DFT results

DFT (r2SCAN) predicts that Al24SnGe4TcO48 in C2 (remark: the magnetic order is undecided) has a total magnetic moment of 3.00 μB/formula unit. r2SCAN+rVV10 gives Li3GaF6 in R3, No. 146 a total magnetic moment of 0.00 μB/formula unit. DFT (r2SCAN) gives CeFeSi in I4_1md, No. 109 a total magnetic moment of 1.5 μB/formula unit. DFT (r2SCAN) predicts that Pd3ThSe4 in Pm-3n, No. 223 has a total magnetic moment of 0.00 μB/formula unit. DFT (r2SCAN) predicts that Rh4SbTe3 in P1, No. 1 has a total magnetic moment of 0.00 μB/formula unit. DFT (r2SCAN) gives Pb2DyTaO6 in C2/c, No. 15 (remark: 4f moments left out) a total magnetic moment of 0.00 μB/formula unit. DFT (r2SCAN) predicts that Ac3MgAlS7 in P63 has a total magnetic moment of 0.00 μB/formula unit. DFT (r2SCAN) predicts that CrNi6Au in P4/mmm has a total magnetic moment of 2.53 μB/formula unit.